First-principles data

Formula, Space group, Case, Functional, Remark, Result
orthorhombic Ca3Pd2Zn9, Immm, -, r2SCAN meta-GGA, -, ε2^inter(0.5 eV) 109; ε2^inter(0.75 eV) 64; ε2^inter(1 eV) 43; ε2^inter(1.25 eV) 30; ε2^inter(1.5 eV) 22; ε2^inter(2 eV) 13
spinel Y2CdS4, Fd-3m, -, r2SCAN meta-GGA, -, compression modulus 68 GPa
cubic Ni2PdSe4, Fd-3m, -, r2SCAN meta-GGA, -, "absorption cross section per particle volume (C_abs/V) for a small sphere immersed in water, 400 to 700 nm 20 μm²/μm³; absorption cross section per particle volume (C_abs/V) for a small sphere immersed in water, 700 to 1350 nm 5.8 μm²/μm³"
trigonal Ag2TcF6, P-3m1, in the Na2TcF6 lattice, DFT (PBEsol), "doubtful: the average over energy may be far from the value at the Fermi level itself, and can even change the other way", DOS near EF (about ±0.2 eV) 1.589 states/eV per atom